Compound & Symmetry & System & Functional & Cleaving energy [J/m^2] \\
\hline
SnHf$_{2}$Se$_{6}$ & P$\bar{3}$1m & two-dimensional crystal, 2L & rVV10 & 0.38 \\
VOF$_{3}$ & P2$_{1}$/c & two-dimensional crystal, 1 monolayer & r2SCAN+D3(BJ) & 0.21 \\
BiSbSeTe$_{2}$ & R$\bar{3}$m & two-dimensional crystal, 2L & rVV10 & 0.42 \\
ZrSn4S10 & C2/m & sheet, 2 layers & r2SCAN+D3(BJ)-ATM & 0.25 \\
Li$_{2}$HOCl & P4mm & two-dimensional crystal, 2L & SevenNet-l3i5+D3(BJ) (machine-learned potential) & 0.94 \\
SbSeCl & P6$_{3}$mc & two-dimensional crystal, 1 monolayer & PET-MAD-S 1.6+D3(BJ) (machine-learned potential) & 0.29 \\
AlNaP$_{2}$Se$_{6}$ & C2 & two-dimensional crystal, 2L & r2SCAN+rVV10 & 0.25 \\
NbOBr$_{2}$ & C2 & two-dimensional crystal, 2L & r2SCAN+D3(BJ)-ATM & 0.20 \\
ordered In$_{0.25}$Ga$_{0.75}$Se & P2/m & two-dimensional crystal, 1 monolayer & r2SCAN+D3(BJ) & 0.26 \\
TiP$_{2}$O$_{6}$F$_{2}$ & P$\bar{3}$ & two-dimensional crystal, 1 monolayer & HSE06+D3 & 0.18 \\
Bi$_{5}$SbSe$_{3}$Te$_{6}$ & Cm & two-dimensional crystal, 2L & rVV10 & 0.40 \\
SiTe & R$\bar{3}$m & two-dimensional crystal, 3L & LDA & 0.19 \\
MoWTa$_{2}$O$_{11}$ & R3m & two-dimensional crystal, 2L & rVV10 & 0.54 \\
Y$_{2}$O$_{2}$BrI & P4mm & two-dimensional crystal, 2L & LDA & 0.15 \\
Sb$_{2}$Se$_{3}$ & P2$_{1}$/c & two-dimensional crystal, 1 monolayer & r2SCAN+D3(BJ) & 0.37 \\
Ga$_{3}$InSe$_{3}$S & Pm & two-dimensional crystal, 2L & HSE06+D3 & 0.21 \\
VSe2H & R3m & sheet, 2 layers & rVV10 & 0.47 \\
La2PbI2 & P-3m1 & sheet, 1 layer & optB86b-vdW & 0.23 \\
AsSe2 & C2/m & sheet, 5 layers & HSE06+D3 & 0.26 \\
TlCaBr$_{3}$ & P2$_{1}$/m & two-dimensional crystal, 1 monolayer & r2SCAN+rVV10 & 0.26 \\
In$_{3}$BiTe$_{6}$ & P2$_{1}$/m & two-dimensional crystal, 1 monolayer & r2SCAN+D3(BJ) & 0.35 \\
ScBi4SbTe9 & Cm & sheet, 1 layer & rVV10 & 0.41 \\
Ni$_{2}$VTe$_{3}$ & P2$_{1}$/m & two-dimensional crystal, 1 monolayer & rVV10 & 0.48 \\
β-TeI & - & two-dimensional crystal, 2L & rVV10 & 0.35 \\